Simulation summary

r²SCAN + spin-orbit coupling gives electrons in BeCuGaSe3 in #8 a max. power factor/τ (Seebeck magnitude ≥ 100 μV/K, T = 300 K) of 4.7 ×10¹⁰ W/(m K² s).